ThSiO4 in P21/c
functional: r2SCAN meta-GGA
κ_lat along the highest-conductivity axis (T = 300 K, r²SCAN): 4.42 W/m-K